ordered MgGeP0.5As0.5Bi [C2] by r2SCAN meta-GGA → unit-cell volume 449.8 Å³, number of atoms in the cell 16
Na2MnCoAs2 [P-4m2] by MACE-MPA-0 (machine-learned potential) → unit-cell volume (Z = 1) 111.5 Å³
Pt3Cs2O4 [Fmmm] by HSE06 hybrid DFT → unit-cell volume (36 atoms) 760.3 Å³, volume per atom 21.12 Å³
WNbTe4 [P-6m2] by optB86b-vdW → unit-cell volume 156.0 Å³, number of formula units Z 1, volume per atom 26.01 Å³
Cu2AgAsSe3S [Cm] by DFT (PBEsol) → unit-cell volume 342.3 Å³, number of formula units Z 2, volume per atom 21.39 Å³
NbWGe2Si2 [C2/m] by HISS → unit-cell volume 173.9 Å³, number of formula units Z 2
Tl2GeClBr3 [Immm] by rSCAN → unit-cell volume (14 atoms) 462.8 Å³
CrWMo7 [Fmm2] by r2SCAN meta-GGA → unit-cell volume (36 atoms) 548.2 Å³